DFT results

Calculations on copper gallium disulfide (P4/mmm, no. 123) with PBE+D3(BJ) yield a unit cell volume (4 atoms) of 62.07 Å³.

Calculations on Ga2Nb3C (P4132, no. 213) with r²SCAN yield a unit cell volume of 351.6 Å³ and a number of formula units Z of 4.